compound & space group & case & functional & result \\
\hline
trigonal Se$_6$Sn$_2$Zr & P$\bar{3}$1m & free-standing 2D crystal, 1-layer slab & r²SCAN+D3(BJ) & cleavage energy 0.29 J/m2 \\
SnBr4 & P21/c & - & r²SCAN+rVV10 & elastic constant (C46) 0.0 GPa \\
monoclinic AgLuSe$_3$Sr & C2/m & - & PBEsol & hole mass (harmonic mean over directions) 0.282 m_e; shear modulus (Hill average) 27.48 GPa; Young's modulus (Hill average) 71.02 GPa; highest zone-centre vibration of the computed cell 188.8 cm⁻¹; Poisson's ratio (Hill average) 0.292; longitudinal speed of sound in a polycrystal 3.699 km/s \\
NbO2I & Pnma & at 300 K & r²SCAN+rVV10 & lattice thermal conductivity 8.0 W/(m K); isotopically pure lattice thermal conductivity 8.1 W/(m K); lattice thermal conductivity in 100 nm grains 5.8 W/(m K); lattice thermal diffusivity 4.6 mm²/s; isochoric heat capacity 1.74 MJ/(m³ K); heat capacity weighted anharmonic linewidth percent of frequency 1.6 \\